Within DFT-r2SCAN, Cu10BaP4 (C2/m, no. 12) is found to have an energy above hull of 28 meV/atom, a cohesive energy of 3.91 eV/atom, a states at Fermi level of 0.23 per eV per atom, an unenhanced Sommerfeld coefficient of 8.2 mJ/(mol K²) and a density of 6.96 g/cm³.
Ca2Rh2Zn3 (C2/m) was studied in DFT-r2SCAN, where its energy above hull equals 16 meV/atom, its cohesive energy equals 3.26 eV/atom, its states at Fermi level equals 0.42 per eV per atom, its unenhanced Sommerfeld coefficient equals 6.86 mJ/(mol K²) and its density equals 5.98 g/cm³.
Within DFT-r2SCAN, PtSnP (P21/c) is found to have an energy above hull of 62 meV/atom, a cohesive energy of 4.66 eV/atom, a states at Fermi level of 0.03 per eV per atom, an unenhanced Sommerfeld coefficient of 0.18 mJ/(mol K²), a density of 9.87 g/cm³ and a formation energy with spin-orbit coupling of -0.544 eV/atom.
La6SiSb2Se3 (C2/m, no. 12) was studied in r2SCAN+rVV10, where its energy above hull equals 27 meV/atom, its cohesive energy equals 5.45 eV/atom, its states at Fermi level equals 0.35 per eV per atom, its unenhanced Sommerfeld coefficient equals 10.0 mJ/(mol K²), its density equals 6.02 g/cm³ and its formation energy with spin-orbit coupling equals -1.795 eV/atom.
Within DFT-r2SCAN, Ni20Mg3B6 (Fm-3m, no. 225) is found to have an energy above hull of 0.0 meV/atom, a cohesive energy of 4.96 eV/atom, a states at Fermi level of 0.46 per eV per atom, an unenhanced Sommerfeld coefficient of 31.6 mJ/(mol K²) and a density of 7.60 g/cm³.
Within DFT-r2SCAN, CsRb2CdF6 (P-1) is found to have an energy above hull of 50 meV/atom, a cohesive energy of 3.35 eV/atom, a states at Fermi level of 0.67 per eV per atom, an unenhanced Sommerfeld coefficient of 15.7 mJ/(mol K²) and a density of 4.12 g/cm³.
Within DFT-r2SCAN, Sc3RuRh2Si3 (Amm2) is found to have an energy above hull of 29 meV/atom, a cohesive energy of 5.88 eV/atom, a states at Fermi level of 0.36 per eV per atom, an unenhanced Sommerfeld coefficient of 7.56 mJ/(mol K²) and a density of 6.22 g/cm³.
Within DFT-r2SCAN, IrFe7 (I4/mmm, no. 139) is found to have an energy above hull of 0.0 meV/atom, a cohesive energy of 5.07 eV/atom, a states at Fermi level of 0.59 per eV per atom, an unenhanced Sommerfeld coefficient of 11.04 mJ/(mol K²), a density of 9.90 g/cm³ and a formation energy with spin-orbit coupling of -0.094 eV/atom.
Within DFT-r2SCAN, Rh12Sc4P (Im-3m, no. 229) is found to have an energy above hull of 4 meV/atom, a cohesive energy of 5.74 eV/atom, a states at Fermi level of 0.91 per eV per atom, an unenhanced Sommerfeld coefficient of 36.4 mJ/(mol K²) and a density of 9.44 g/cm³.
Y2MgPt4Al3 (P-4m2) was studied in DFT-r2SCAN, where its energy above hull equals 45 meV/atom, its cohesive energy equals 5.47 eV/atom, its states at Fermi level equals 0.47 per eV per atom, its unenhanced Sommerfeld coefficient equals 11.1 mJ/(mol K²), its density equals 9.53 g/cm³ and its formation energy with spin-orbit coupling equals -1.114 eV/atom.
Within DFT-r2SCAN, SnPbCs (P4/nmm, no. 129) is found to have an energy above hull of 26 meV/atom, a cohesive energy of 2.56 eV/atom, a states at Fermi level of 0.21 per eV per atom, an unenhanced Sommerfeld coefficient of 1.50 mJ/(mol K²), a density of 6.00 g/cm³ and a formation energy with spin-orbit coupling of -0.302 eV/atom.
Within DFT-r2SCAN, Fe7Sc3B2 (R-3m, no. 166) is found to have an energy above hull of 49 meV/atom, a cohesive energy of 5.02 eV/atom, a states at Fermi level of 0.37 per eV per atom, an unenhanced Sommerfeld coefficient of 10.4 mJ/(mol K²) and a density of 5.96 g/cm³.
Ir4HfY2Ge3 (P-4m2, no. 115) was studied in DFT-r2SCAN, where its energy above hull equals 54 meV/atom, its cohesive energy equals 6.39 eV/atom, its states at Fermi level equals 0.41 per eV per atom, its unenhanced Sommerfeld coefficient equals 9.6 mJ/(mol K²), its density equals 12.12 g/cm³ and its formation energy with spin-orbit coupling equals -0.902 eV/atom.
SnRhS3 (P2_1/m, no. 11) was studied in r2SCAN+rVV10, where its energy above hull equals 89 meV/atom, its cohesive energy equals 4.21 eV/atom, its states at Fermi level equals 0.37 per eV per atom, its unenhanced Sommerfeld coefficient equals 4.35 mJ/(mol K²), its density equals 5.34 g/cm³ and its formation energy with spin-orbit coupling equals -0.500 eV/atom.
Within DFT-r2SCAN, Ag3NiMg4 (P4/mmm, no. 123) is found to have an energy above hull of 29 meV/atom, a cohesive energy of 2.68 eV/atom, a states at Fermi level of 0.35 per eV per atom, an unenhanced Sommerfeld coefficient of 6.64 mJ/(mol K²) and a density of 5.88 g/cm³.
Within DFT-r2SCAN, RuCoS4 (P2_1/c, no. 14) is found to have an energy above hull of 30 meV/atom, a cohesive energy of 4.36 eV/atom, a states at Fermi level of 0.07 per eV per atom, an unenhanced Sommerfeld coefficient of 1.02 mJ/(mol K²) and a density of 5.34 g/cm³.
ordered Hf0.25Zr0.75 (Pmmn, no. 59) was studied in DFT-r2SCAN, where its energy above hull equals 33 meV/atom, its cohesive energy equals 5.85 eV/atom, its states at Fermi level equals 0.74 per eV per atom, its unenhanced Sommerfeld coefficient equals 1.73 mJ/(mol K²), its density equals 8.09 g/cm³ and its formation energy with spin-orbit coupling equals 0.009 eV/atom.
Within r2SCAN+rVV10, Bi2NiSr (C2/m, no. 12) is found to have an energy above hull of 76 meV/atom, a cohesive energy of 3.46 eV/atom, a states at Fermi level of 0.59 per eV per atom, an unenhanced Sommerfeld coefficient of 5.56 mJ/(mol K²), a density of 8.62 g/cm³ and a formation energy with spin-orbit coupling of -0.448 eV/atom.
Within DFT-r2SCAN, Cu2Ir4B3 (Amm2, no. 38) is found to have an energy above hull of 1 meV/atom, a cohesive energy of 6.30 eV/atom, a states at Fermi level of 0.28 per eV per atom, an unenhanced Sommerfeld coefficient of 5.85 mJ/(mol K²), a density of 15.23 g/cm³ and a formation energy with spin-orbit coupling of -0.191 eV/atom.
ZnPt6Mo (P4/mmm, no. 123) was studied in DFT-r2SCAN, where its energy above hull equals 0.0 meV/atom, its cohesive energy equals 5.51 eV/atom, its states at Fermi level equals 0.52 per eV per atom, its unenhanced Sommerfeld coefficient equals 9.84 mJ/(mol K²), its density equals 18.42 g/cm³ and its formation energy with spin-orbit coupling equals -0.343 eV/atom.
Within DFT-r2SCAN, PtRu2Ti3 (P4/mmm, no. 123) is found to have an energy above hull of 73 meV/atom, a cohesive energy of 6.21 eV/atom, a states at Fermi level of 0.80 per eV per atom, an unenhanced Sommerfeld coefficient of 11.28 mJ/(mol K²), a density of 10.1 g/cm³ and a formation energy with spin-orbit coupling of -0.820 eV/atom.
Hf2VPt (P4/mmm) was studied in DFT-r2SCAN, where its energy above hull equals 59 meV/atom, its cohesive energy equals 6.37 eV/atom, its states at Fermi level equals 0.66 per eV per atom, its unenhanced Sommerfeld coefficient equals 6.28 mJ/(mol K²), its density equals 13.85 g/cm³ and its formation energy with spin-orbit coupling equals -0.607 eV/atom.
In3Hg8Li2 (Cmmm, no. 65) was studied in DFT-r2SCAN, where its energy above hull equals 43 meV/atom, its cohesive energy equals 1.18 eV/atom, its states at Fermi level equals 0.35 per eV per atom, its unenhanced Sommerfeld coefficient equals 10.7 mJ/(mol K²), its density equals 10.25 g/cm³ and its formation energy with spin-orbit coupling equals -0.114 eV/atom.
PdNi3Ti2HfAs4 (Pm, no. 6) was studied in DFT-r2SCAN, where its energy above hull equals 12 meV/atom, its cohesive energy equals 4.89 eV/atom, its states at Fermi level equals 0.16 per eV per atom, its unenhanced Sommerfeld coefficient equals 4.1 mJ/(mol K²), its density equals 8.32 g/cm³ and its formation energy with spin-orbit coupling equals -0.773 eV/atom.
GaZn2CuSr (Imm2, no. 44) was studied in DFT-r2SCAN, where its energy above hull equals 67 meV/atom, its cohesive energy equals 2.56 eV/atom, its states at Fermi level equals 0.48 per eV per atom, its unenhanced Sommerfeld coefficient equals 5.60 mJ/(mol K²) and its density equals 6.02 g/cm³.
HfVMn4 (R3m) was studied in DFT-r2SCAN, where its energy above hull equals 140 meV/atom, its cohesive energy equals 4.03 eV/atom, its states at Fermi level equals 0.75 per eV per atom, its unenhanced Sommerfeld coefficient equals 10.56 mJ/(mol K²), its density equals 8.37 g/cm³ and its formation energy with spin-orbit coupling equals -0.038 eV/atom.
AgIn3 (R-3m) was studied in DFT-r2SCAN, where its energy above hull equals 59 meV/atom, its cohesive energy equals 2.51 eV/atom, its states at Fermi level equals 0.34 per eV per atom, its unenhanced Sommerfeld coefficient equals 3.24 mJ/(mol K²) and its density equals 7.95 g/cm³.
Within r2SCAN+rVV10, SnMgCu2Te4 (P-42m, no. 111) is found to have an energy above hull of 35 meV/atom, a cohesive energy of 3.29 eV/atom, a states at Fermi level of 0.08 per eV per atom, an unenhanced Sommerfeld coefficient of 1.52 mJ/(mol K²), a density of 5.49 g/cm³ and a formation energy with spin-orbit coupling of -0.342 eV/atom.
SnZnRh4Sc2 (R-3m, no. 166) was studied in DFT-r2SCAN, where its energy above hull equals 0.0 meV/atom, its cohesive energy equals 5.24 eV/atom, its states at Fermi level equals 0.15 per eV per atom, its unenhanced Sommerfeld coefficient equals 2.72 mJ/(mol K²), its density equals 9.16 g/cm³ and its formation energy with spin-orbit coupling equals -0.912 eV/atom.
Within DFT-r2SCAN, RuMo5Nb6 (Immm, no. 71) is found to have an energy above hull of 0.0 meV/atom, a cohesive energy of 6.28 eV/atom, a states at Fermi level of 0.55 per eV per atom, an unenhanced Sommerfeld coefficient of 15.6 mJ/(mol K²) and a density of 9.53 g/cm³.
FeCeBa2O6 (Fm-3m, no. 225) was studied in r2SCAN+U, where its energy above hull equals 33 meV/atom, its states at Fermi level equals 0.22 per eV per atom, its unenhanced Sommerfeld coefficient equals 5.1 mJ/(mol K²) and its density equals 6.44 g/cm³.
Within r2SCAN+rVV10, Cu2GeTe2Se (Cmc21) is found to have an energy above hull of 48 meV/atom, a cohesive energy of 3.46 eV/atom, a states at Fermi level of 0.06 per eV per atom, an unenhanced Sommerfeld coefficient of 0.84 mJ/(mol K²), a density of 6.00 g/cm³ and a formation energy with spin-orbit coupling of -0.121 eV/atom.